DFT results

With vdW-DF2, we obtain for Ba2SrLa3N3O3 in Cm, No. 8 a volume of the conventional unit cell of 499.0 Å³ and a number of atoms in the cell of 24.
Calculations on niobium oxide (Nb3O8) in Cmmm, No. 65 with PET-OMat-S (machine-learned potential) yield a volume of the conventional unit cell of 280.4 Å³, a number of atoms in the cell of 22 and a volume per atom of 12.74 Å³.
With SevenNet-l3i5 (machine-learned potential), we obtain for VPd3Ni2SiGe2 in Pm, No. 6 a volume of the conventional unit cell of 125.5 Å³, a number of atoms in the cell of 9 and a volume per atom of 13.95 Å³.
Calculations on AgGeP2 in I-42d with r2SCAN+SOC yield a volume of the conventional unit cell (16 atoms) of 337.5 Å³.